Simulation summary

Compound  Space group  Functional  Remark  Result
Al2CuRu  P4/mmm  PBE  -  unit cell volume 53.88 Å³; number of atoms in the cell 4
C2HfTi3  Pm  HSEsol  -  unit cell volume 81.55 Å³; number of formula units Z 1; volume per atom 13.59 Å³
F6LiPtRb  P-31m  PET-MAD-S 1.6 (machine-learned potential)  -  unit cell volume (18 atoms) 272.0 Å³
CuPd  P-6m2  r2SCAN  -  unit cell volume 26.80 Å³; number of atoms in the cell 2; volume per atom 13.40 Å³
K4Nb4O24Sr4Tc3Ti  P-43m  r2SCAN  -  unit cell volume 501.2 Å³; number of formula units Z 1
MgOs2P2  I4/mmm  r2SCAN  -  unit cell volume 149.5 Å³; number of formula units Z 2
Bi3Sc8Sn  I4mm  MACE-MPA-0 (machine-learned potential)  -  unit cell volume 588.2 Å³; number of atoms in the cell 24
BiPt2Y2  P4/mbm  PET-OMAD-S (machine-learned potential)  -  unit cell volume 220.3 Å³; number of atoms in the cell 10
Zn2C2P3N  Cc  r2SCAN  -  unit cell volume (32 atoms) 653.1 Å³; volume per atom 20.41 Å³
As16Ga14MnSn  I-42m  r2SCAN  -  unit cell volume (64 atoms) 1486 Å³
NiSiZr  Pnma  PET-OMat-S (machine-learned potential)  -  unit cell volume (Z = 4) 180.0 Å³
ferroelectric orthorhombic HfO2  -  r2SCAN  -  unit cell volume 131.7 Å³; number of formula units Z 4; volume per atom 10.98 Å³
SnTi2  P63/mmc  PBEsol  -  unit cell volume 106.1 Å³; number of atoms in the cell 6
MoPt10Ta5  Immm  HSE06  -  unit cell volume 501.8 Å³; number of atoms in the cell 32
PdGeO4  P21/c  r2SCAN  -  unit cell volume 119.5 Å³; number of formula units Z 2
TaRuBi  F-43m  r2SCAN  -  unit cell volume (12 atoms) 246.0 Å³
CS2  Pa-3  r²SCAN+rVV10  -  unit cell volume 177.3 Å³; number of atoms in the cell 12
PbGeAs2  I-42d  HSE06  -  unit cell volume 423.1 Å³; number of formula units Z 4
CaAuNiP2  I-4m2  BLYP  -  unit cell volume (10 atoms) 179.6 Å³; volume per atom 17.96 Å³
Cl5CoMo  P-1  r²SCAN+rVV10  -  unit cell volume 316.4 Å³; number of formula units Z 2
F4NiZn  P-1  r²SCAN+U  -  unit cell volume 135.0 Å³; number of formula units Z 2; volume per atom 11.25 Å³
AsGaInSb  Cc  HSE06  -  unit cell volume (16 atoms) 456.7 Å³
AsMg2P3Sn2  C2  PET-MAD-S 1.6 (machine-learned potential)  -  unit cell volume 413.0 Å³; number of atoms in the cell 16
Au3Sb  I4/mmm  vdW-DF-cx  -  unit cell volume (Z = 2) 152.0 Å³
Sr8HfTi7O24  I4mm  r2SCAN  -  unit cell volume 977.6 Å³; number of formula units Z 2; volume per atom 12.22 Å³
fcc Ir  Fm-3m  PBEsol  -  unit cell volume 56.23 Å³; number of atoms in the cell 4
AgHf2  I4/mmm  PET-OMat-S (machine-learned potential)  -  unit cell volume 124.5 Å³; number of atoms in the cell 6
GeMg2N4Si  Pc  PBE  -  unit cell volume (16 atoms) 182.9 Å³; volume per atom 11.43 Å³
Ni3Pt2Si2  C2/m  PBEsol  -  unit cell volume 171.0 Å³; number of atoms in the cell 14; volume per atom 12.22 Å³
SrFe2ZrO6  Pmn21  CHGNet 0.3.0 (machine-learned potential)  not the ground state  unit cell volume (20 atoms) 238.4 Å³
HMnO5Rh2  P-6m2  r²SCAN+rVV10  -  unit cell volume (Z = 1) 87.75 Å³; volume per atom 9.750 Å³
CaS2Sn  R-3m  r²SCAN+rVV10  -  unit cell volume (hexagonal axes, 12 atoms) 287.3 Å³